DFT results

* Sc₃Mg₃PdPt₂ (space group P6̄2m, #189): PBEsol with spin–orbit coupling a-axis resistivity at 300 K 190 μΩ-cm, resistivity ρc at T = 300 K 68 μΩ-cm
* Ti₄WIr₃ (space group I4/mmm, #139): r2SCAN meta-GGA a-axis resistivity at 300 K 28 μΩ-cm, resistivity ρc at T = 300 K 51 μΩ-cm
* HfPdPtAu (space group I4̄m2, #119): r2SCAN meta-GGA a-axis resistivity at 300 K 10 μΩ-cm, resistivity ρc at T = 300 K 6.3 μΩ-cm
* YV₆Ge₆ (space group P6/mmm, #191): r2SCAN meta-GGA a-axis resistivity at 300 K 26 μΩ-cm, resistivity ρc at T = 300 K 100 μΩ-cm